Computed values

Calculations on rutile-type IrO2 (100) deposited on monoclinic NbSb2 (001) with r2SCAN+rVV10 yield a separation work of 3.77 J/m², a d_min (film–substrate) of 1.93 Å and a ΔΦ (IrO2 relative to NbSb2) of 2.44 eV.